We ran r2SCAN on NiAu6Zn12 (#166) and found that its DOS at E_F is 0.27 per eV per atom.

When WFe3Ir4 (C2/m) is calculated with r2SCAN, the DOS at E_F is 0.61 per eV per atom.

We ran r2SCAN on La2MgZn4In3 (P-4m2) and found that its DOS at E_F is 0.35 per eV per atom.

We ran r2SCAN on AgSnNb2S4 (P-3m1) and found that its DOS at E_F is 0.22 per eV per atom.

When Sc4MgPdZn2 (#166) is calculated with r2SCAN, the DOS at E_F is 0.64 per eV per atom.

We ran r2SCAN on PdAg4Au4 (#139) and found that its DOS at E_F is 0.27 per eV per atom.

When Ni13Ga5 (#12) is calculated with r2SCAN, the DOS at E_F is 0.65 per eV per atom.

When AuInSn (Pnma) is calculated with r2SCAN, the DOS at E_F is 0.30 per eV per atom.

We ran r2SCAN on Co5Si3 (P63/mcm) and found that its DOS at E_F is 0.59 per eV per atom.

When CuAu5 (#123) is calculated with r2SCAN, the DOS at E_F is 0.28 per eV per atom.

When Y7Ir2Se2 (#44) is calculated with r2SCAN, the DOS at E_F is 0.54 per eV per atom.

When Zr2Au3Al5 (#36) is calculated with r2SCAN, the DOS at E_F is 0.26 per eV per atom.

When YNi2Al2 (I4/mmm) is calculated with r2SCAN, the DOS at E_F is 0.71 per eV per atom.

We ran r²SCAN+rVV10 on La4Ni3Bi8 (#115) and found that its DOS at E_F is 0.62 per eV per atom.

We ran r2SCAN on Ca2Ni3CuAs4 (#115) and found that its DOS at E_F is 0.35 per eV per atom.

We ran r2SCAN on HfZnAl4 (#65) and found that its DOS at E_F is 0.35 per eV per atom.